Calculated properties

Na2SiSe3 in C2/m, #12 by r2SCAN -> unit cell volume (24 atoms) 690.2 Å³
SnGeSSe in P2/m, #10 by MS-B86bl -> unit cell volume 187.5 Å³, number of formula units Z 2, volume per atom 23.43 Å³
Ir2Cu in Fm-3m, #225 by PBEsol -> volume of the unit cell (Z = 4) 178.0 Å³
HgSn2ZnTe4 in C2/m by r2SCAN -> volume of the unit cell 459.8 Å³, number of atoms in the cell 16, volume per atom 28.74 Å³
NiRhO3 in R-3, #148 by r2SCAN -> unit cell volume (hexagonal axes) 303.6 Å³, number of formula units Z 6
CuAu-I-type platinum manganese by optB88-vdW -> volume of the unit cell 29.24 Å³, number of formula units Z 1, volume per atom 14.62 Å³
Ti2VN3 in P21/m, #11 by PET-OMAD-S (machine-learned potential) -> cell volume (12 atoms) 108.1 Å³, volume per atom 9.008 Å³
Zr4Nb4Al3Ga in Amm2, #38 by HSE12+SOC -> cell volume 459.2 Å³, number of formula units Z 2
MgVO2 in R-3m, #166 by HSE06 -> cell volume (hexagonal axes, 12 atoms) 114.8 Å³
rock-salt RbF in Fm-3m by LDA -> cell volume (8 atoms) 162.1 Å³
Cr4Zn2CAs in P-3m1, #164 by HISS (remark: doubtful) -> conventional cell volume 124.1 Å³, number of atoms in the cell 8
LiTaNF3 in P1 by r²SCAN+D4 -> unit-cell volume 154.9 Å³, number of atoms in the cell 12
Ir2AsP3 in P21, #4 by r²SCAN+rVV10 -> conventional cell volume 188.6 Å³, number of formula units Z 2, volume per atom 15.72 Å³
LiNbSe2 in P31m, #157 by r²SCAN+rVV10 -> volume of the unit cell 224.5 Å³, number of formula units Z 3, volume per atom 18.71 Å³
CuGaO2 (copper gallium oxide) in Pna21, #33 by r2SCAN -> volume of the conventional unit cell 190.6 Å³, number of formula units Z 4
SrRuIrAs2 in I-4m2 by HISS -> unit-cell volume 197.5 Å³, number of atoms in the cell 10
Zr8Au in I4/mmm, #139 by PBEsol -> cell volume (Z = 2) 384.7 Å³, volume per atom 21.37 Å³
LuScF6 in P-3m1, #164 by WC -> conventional cell volume 99.79 Å³, number of atoms in the cell 8, volume per atom 12.47 Å³
Na2SrS2 in P-3m1 by WC -> volume of the conventional unit cell (Z = 1) 122.7 Å³
BaAgSn6 in P4/mmm, #123 by WC -> unit-cell volume 240.1 Å³, number of atoms in the cell 8, volume per atom 30.01 Å³
HfPtGe in Pnma, #62 by PET-OMAD-S (machine-learned potential) -> unit cell volume (Z = 4) 198.3 Å³, volume per atom 16.53 Å³
Hf2BCl2 in P-3m1 by r²SCAN+rVV10 -> volume of the conventional unit cell (Z = 1) 93.05 Å³
Y2ScAlO6 in R-3, #148 by PBEsol -> conventional cell volume (hexagonal axes, Z = 3) 337.5 Å³
KClF4 (potassium tetrafluorochlorate) in I4/mcm, #140 by r2SCAN -> volume of the unit cell 399.6 Å³, number of atoms in the cell 24, volume per atom 16.65 Å³